DFT results

monoclinic Ba3Sr6Ca2 (C2/m) by DFT (r2SCAN) → magnetic moment 0.00 μB per formula unit
Mn3Co3NiSn (Pmm2) by DFT (PBE) → magnetic moment 13.99 μB per formula unit
AgCrS2 (P-3m1) by DFT (r2SCAN) (remark: another spin order may be lower) → magnetic moment 3.0 μB per formula unit
monoclinic Co2PdFe2 (C2/m) by DFT (r2SCAN) (remark: another spin order may be lower) → magnetic moment 9.77 μB per formula unit
AgIn3Se5 (C222) by r²SCAN+rVV10 → magnetic moment 0.00 μB per formula unit
rhombohedral CoRhF6 (R-3) by optPBE-vdW → magnetic moment 4.00 μB per formula unit
ilmenite-type AgBiO3 by r²SCANh → magnetic moment 0.00 μB per formula unit
La2CuAgSb4 (P-4m2) by DFT (r2SCAN) → magnetic moment 0.00 μB per formula unit